Calculated properties

Q: What does r2SCAN give for PtGeTe [P213]?
A: The unit cell volume is 249.6 Å³, the number of formula units Z is 4 and the volume per atom is 20.80 Å³.

Q: What does r2SCAN give for TcSi23O48 [P1]?
A: The unit cell volume (Z = 1) is 1691 Å³.

Q: What does r2SCAN give for NdRe2Si2 [I4/mmm]?
A: The unit cell volume (Z = 2) is 177.0 Å³ and the volume per atom is 17.70 Å³.

Task: estimate the r2SCAN+rVV10 result for Ag2BiGeO5 [P21/c].
Answer: unit cell volume 526.3 Å³, number of atoms in the cell 36 and volume per atom 14.62 Å³

Q: What does PBE give for Hf2B2C [R-3m]?
A: The unit cell volume (hexagonal axes, 15 atoms) is 165.3 Å³ and the volume per atom is 11.02 Å³.

Task: estimate the PBEsol result for bcc molybdenum.
Answer: unit cell volume (2 atoms) 30.63 Å³

Task: estimate the PBE result for PdNiSi2 [P21/m].
Answer: unit cell volume (8 atoms) 109.5 Å³

Q: What does r2SCAN+D4 give for Ga2Ge2SeS [P3m1]?
A: The unit cell volume is 138.8 Å³ and the number of atoms in the cell is 6.